crystal  symmetry  case  method  remark  result
rhombohedral Al2Sb2Sr  R-3m  hole-type charge carriers  r²SCAN with spin–orbit coupling  The undoped crystal's own electrons and holes change the coefficient by 10 μV/K or more up to 10¹⁸ per cm³ at 300 K, up to 10¹⁹ at 600 K and up to 10¹⁹ at 900 K, and the second set's often at heavier doping and lower temperature too. Those values, of which some even have their sign reversed, hang on the gap, and on giving electrons and holes the same relaxation time. r2SCAN usually makes a gap too narrow. HSE06 gives these bands a gap of 0.29 eV  S at carrier concentration 1e+19 cm⁻³ and T = 600 K 75 μV K⁻¹; S at carrier concentration 1e+20 cm⁻³ and T = 600 K 72 μV K⁻¹
AgGeSiP3  Cm  electrons  HSE06 with spin–orbit coupling  -  S at carrier concentration 1e+18 cm⁻³ and T = 600 K -180 μV K⁻¹; S at carrier concentration 1e+19 cm⁻³ and T = 600 K -344 μV K⁻¹; S at carrier concentration 1e+20 cm⁻³ and T = 600 K -205 μV K⁻¹; S at carrier concentration 1e+21 cm⁻³ and T = 600 K -85 μV K⁻¹
cubic cadmium selenide  F-43m  hole-type charge carriers  HSE06 with spin–orbit coupling  -  S at carrier concentration 1e+18 cm⁻³ and T = 600 K 601 μV K⁻¹; S at carrier concentration 1e+19 cm⁻³ and T = 600 K 404 μV K⁻¹; S at carrier concentration 1e+20 cm⁻³ and T = 600 K 216 μV K⁻¹; S at carrier concentration 1e+21 cm⁻³ and T = 600 K 88 μV K⁻¹
orthorhombic GaLa3O6  Cmc21  hole-type charge carriers  r²SCAN with spin–orbit coupling  The holes are so heavy that they may hop rather than move in bands, which the calculation assumes  S at carrier concentration 1e+18 cm⁻³ and T = 600 K 790 μV K⁻¹; S at carrier concentration 1e+19 cm⁻³ and T = 600 K 592 μV K⁻¹; S at carrier concentration 1e+20 cm⁻³ and T = 600 K 394 μV K⁻¹; S at carrier concentration 1e+21 cm⁻³ and T = 600 K 198 μV K⁻¹